Tl2UF8 (I4/mmm)
functional: DFT (r2SCAN)
elastic constant (C11): 17.0 GPa
elastic constant (C12): 16.5 GPa
elastic constant (C13): 19.7 GPa
elastic constant (C33): 37.1 GPa
elastic constant (C44): 6.2 GPa
elastic constant (C66): 4.2 GPa

cubic BaO (100) on top of cubic KMgF3 (100)
functional: r²SCAN+rVV10 with HSE06 band edges
valence offset (film less substrate): 3.99 eV
conduction offset (film less substrate): -2.58 eV